| Formula | Symmetry | Functional | Remark | Magnetic moment [μB per formula unit] |
|---|---|---|---|---|
| triclinic LuHfNbO₆ (lutetium hafnium niobium oxide) | P1, No. 1 | DFT (r2SCAN) | - | 0.00 |
| monoclinic Zr-Au-Al compound Zr₃Au₄Al₂ | C2/m, No. 12 | DFT (r2SCAN) | - | 0.00 |
| cubic Hf-Co compound HfCo₅ | F4̄3m, No. 216 | optB86b-vdW | - | 6.44 |
| rhombohedral Li₅BiI₂ (lithium bismuth iodide) | R3m, No. 160 | r2SCAN+rVV10 | - | 0.00 |
| orthorhombic Na₂AuCoO₄ (sodium gold cobalt oxide) | Amm2, No. 38 | DFT (PBEsol) | not the ground state | 2.0 |
| monoclinic Sc-Pd-Ga compound Sc₃PdGa₃ | C2/m, No. 12 | DFT (r2SCAN) | - | 0.00 |
| LiZnGa | Imm2 | DFT (PBEsol) | - | 0.00 |
| rhombohedral FeAlGe₂ (iron aluminum germanide) | R3̄m, No. 166 | DFT (r2SCAN) | the magnetic order is undecided | 1.89 |
| K3SnTe3 | P21/c | r2SCAN+rVV10 | - | 0.00 |
| tetragonal PdBi₂ | - | r2SCAN+rVV10 | - | 0.00 |
| monoclinic W₄ReS₉Te | Cm, No. 8 | HSEsol | another spin order may be lower | 1.00 |
| tetragonal V-Mn-Ni compound VMnNi₂ | I4/mmm, No. 139 | PBEsol+SOC | doubtful; other calculations of this phase find no net moment | 2.15 |
| tetragonal NaTlTe₂ (sodium thallium telluride) | I4̄2d, No. 122 | r2SCAN+rVV10 | - | 0.00 |
| monoclinic Pd₄₈BP₁₅ | Cm, No. 8 | DFT (r2SCAN) | - | 0.00 |
| cubic Au-Mn compound AuMn | Pm3̄m, No. 221 | DFT (r2SCAN) | not the ground state | 4.33 |
| tetragonal Bi₂FeAlO₆ (bismuth iron aluminum oxide) | P4/mmm, No. 123 | MS0 | another spin order may be lower | 1.00 |